Computed values

MnCo (Pm-3m) was studied in DFT-r2SCAN, where its imaginary part of the dielectric constant due to interband transitions at 0.5 eV equals 31, its imaginary part of the dielectric constant due to interband transitions at 0.75 eV equals 31, its imaginary part of the dielectric constant due to interband transitions at 1 eV equals 21, its imaginary part of the dielectric constant due to interband transitions at 1.25 eV equals 15, its imaginary part of the dielectric constant due to interband transitions at 1.5 eV equals 12 and its imaginary part of the dielectric constant due to interband transitions at 2 eV equals 14.

Ba2Ag4In3Sn (P-4m2) was studied in DFT-r2SCAN, where its imaginary part of the dielectric constant due to interband transitions at 0.5 eV equals 85, its imaginary part of the dielectric constant due to interband transitions at 0.75 eV equals 40, its imaginary part of the dielectric constant due to interband transitions at 1 eV equals 29, its imaginary part of the dielectric constant due to interband transitions at 1.25 eV equals 30, its imaginary part of the dielectric constant due to interband transitions at 1.5 eV equals 25 and its imaginary part of the dielectric constant due to interband transitions at 2 eV equals 13.